[r2SCAN] Ca5MgS6 [C2/m], at 600 K: cubic forces at classical thermal displacements percent of harmonic = 24, four phonon percent of heat carrying phonons scattering = 23
[r2SCAN+rVV10] orthorhombic Ba2OI2 [Ibam], for T = 300 K: cubic forces at classical thermal displacements percent of harmonic = 21, four phonon percent of heat carrying phonons scattering = 12, tunnelling percent of conductivity = 12
[r2SCAN] monoclinic SrCuP2O7 [P2_1/c], for T = 300 K: cubic forces at classical thermal displacements percent of harmonic = 14, four phonon percent of heat carrying phonons scattering = 8, tunnelling percent of conductivity = 18
[r2SCAN+rVV10] BaPdS2 [Cmcm], at 300 K: cubic forces at classical thermal displacements percent of harmonic = 21, four phonon percent of heat carrying phonons scattering = 18, tunnelling percent of conductivity = 5
[r2SCAN] ZrMo2O8 [C2/c], at 600 K: cubic forces at classical thermal displacements percent of harmonic = 19, four phonon percent of heat carrying phonons scattering = 32, tunnelling percent of conductivity = 47
[r2SCAN+rVV10] monoclinic AsP3 [Pm], for T = 300 K: cubic forces at classical thermal displacements percent of harmonic = 16, four phonon percent of heat carrying phonons scattering = 6, tunnelling percent of conductivity = 1
[r2SCAN] tetragonal BaNd2CoS5 [I4/mcm], for T = 600 K: cubic forces at classical thermal displacements percent of harmonic = 26, four phonon percent of heat carrying phonons scattering = 14, tunnelling percent of conductivity = 31
[r2SCAN] β-calcium tetraborate, for T = 300 K: cubic forces at classical thermal displacements percent of harmonic = 10, four phonon percent of heat carrying phonons scattering = 8, tunnelling percent of conductivity = 6
[r2SCAN] olivine-type Mn2SiSe4, for T = 300 K: cubic forces at classical thermal displacements percent of harmonic = 19, four phonon percent of heat carrying phonons scattering = 8, tunnelling percent of conductivity = 16
[r2SCAN] orthorhombic Ca2(PO4)Cl [Pbcm], for T = 300 K: cubic forces at classical thermal displacements percent of harmonic = 14, four phonon percent of heat carrying phonons scattering = 11, tunnelling percent of conductivity = 17
[r2SCAN] α-zinc metaphosphate, for T = 600 K: cubic forces at classical thermal displacements percent of harmonic = 19, four phonon percent of heat carrying phonons scattering = 25, tunnelling percent of conductivity = 24
[r2SCAN+U] rhombohedral Sr3ZnNiO6 [R-3c], for T = 300 K: cubic forces at classical thermal displacements percent of harmonic = 14, four phonon percent of heat carrying phonons scattering = 6, tunnelling percent of conductivity = 10
[r2SCAN] RhSnSbO6 [P42nm], at 600 K: cubic forces at classical thermal displacements percent of harmonic = 19, four phonon percent of heat carrying phonons scattering = 10, tunnelling percent of conductivity = 4
[r2SCAN+U] triclinic Mg2SnVO6 [P1], for T = 300 K: cubic forces at classical thermal displacements percent of harmonic = 15, four phonon percent of heat carrying phonons scattering = 3, tunnelling percent of conductivity = 4
[r2SCAN] CuGaTeS [Cc], at 300 K: cubic forces at classical thermal displacements percent of harmonic = 20, four phonon percent of heat carrying phonons scattering = 12, tunnelling percent of conductivity = 1
[r2SCAN+rVV10] hexagonal Ba2TeS [P6_3/mmc], for T = 300 K: cubic forces at classical thermal displacements percent of harmonic = 21, four phonon percent of heat carrying phonons scattering = 8, tunnelling percent of conductivity = 3
[r2SCAN] hexagonal Ba3ZnTiWO9 [P6_3mc], for T = 300 K: cubic forces at classical thermal displacements percent of harmonic = 16, four phonon percent of heat carrying phonons scattering = 9, tunnelling percent of conductivity = 21
[r2SCAN] Y4N2Te2S [C2/m], at 600 K: cubic forces at classical thermal displacements percent of harmonic = 21, four phonon percent of heat carrying phonons scattering = 10, tunnelling percent of conductivity = 8
[r2SCAN] Ca2SiB2O7 [P-421m], at 600 K: cubic forces at classical thermal displacements percent of harmonic = 17, four phonon percent of heat carrying phonons scattering = 9, tunnelling percent of conductivity = 22
[r2SCAN+U] monoclinic AgFe(SeO4)2 [C2/m], for T = 300 K: cubic forces at classical thermal displacements percent of harmonic = 16
[r2SCAN] BeSeO3·H2O [P212121], at 300 K: cubic forces at classical thermal displacements percent of harmonic = 16
[r2SCAN+rVV10] rhombohedral magnesium indium selenide [R-3m], for T = 600 K: cubic forces at classical thermal displacements percent of harmonic = 28, four phonon percent of heat carrying phonons scattering = 23, tunnelling percent of conductivity = 4
[r2SCAN] monoclinic MnHC2O3 [P2_1/c], for T = 300 K: cubic forces at classical thermal displacements percent of harmonic = 15
[r2SCAN] hexagonal strontium metaantimonate [P6_3/mcm], for T = 300 K: cubic forces at classical thermal displacements percent of harmonic = 13, four phonon percent of heat carrying phonons scattering = 4, tunnelling percent of conductivity = 2